DFT results

AlPdCoZr (F-43m) | r²SCAN | ε″ (interband, 0.5 eV) 14 | ε″ (interband, 0.75 eV) 33 | ε″ (interband, 1 eV) 27 | ε″ (interband, 1.25 eV) 19 | ε″ (interband, 1.5 eV) 19 | ε″ (interband, 2 eV) 17
Ga2Ni4YLa2 (C2/m) | r²SCAN | ε″ (interband, 3 eV) 12 | ε″ (interband, 5 eV) 7.0
PdNi2Co (R3m) | r²SCAN | ε″ (interband, 3 eV) 11 | ε″ (interband, 5 eV) 4.6
Mg6Y2La (P6/mmm) | r²SCAN | ε″ (interband, 3 eV) 6.6 | ε″ (interband, 5 eV) 4.7
L12 Al3Ho | r²SCAN | ε″ (interband, 0.5 eV) 3.8 | ε″ (interband, 0.75 eV) 6.6 | ε″ (interband, 1 eV) 12 | ε″ (interband, 1.25 eV) 15 | ε″ (interband, 1.5 eV) 16 | ε″ (interband, 2 eV) 34
TaMnMg2N4 (P2/m) | r²SCAN | ε″ (interband, 3 eV) 9.6 | ε″ (interband, 5 eV) 5.2
SnPd8Ge2 (Immm) | r²SCAN | ε″ (interband, 0.5 eV) 49 | ε″ (interband, 0.75 eV) 45 | ε″ (interband, 1 eV) 42 | ε″ (interband, 1.25 eV) 37 | ε″ (interband, 1.5 eV) 26 | ε″ (interband, 2 eV) 19
CuSi2P3 (Imm2) | r²SCAN | ε″ (interband, 0.5 eV) 0.34 | ε″ (interband, 0.75 eV) 0.29 | ε″ (interband, 1 eV) 0.37 | ε″ (interband, 1.25 eV) 0.74 | ε″ (interband, 1.5 eV) 0.97 | ε″ (interband, 2 eV) 1.7
La4PTe2Se (P2/m) | r²SCAN+rVV10 | ε″ (interband, 3 eV) 4.6 | ε″ (interband, 5 eV) 8.8
AuPtBa2 (Fm-3m) | r²SCAN | ε″ (interband, 3 eV) 12 | ε″ (interband, 5 eV) 7.0
Sn4Co (P3121) | r²SCAN | ε″ (interband, 3 eV) 29 | ε″ (interband, 5 eV) 6.1
ScZr2AlN (P4/mmm) | r²SCAN | ε″ (interband, 3 eV) 16 | ε″ (interband, 5 eV) 5.9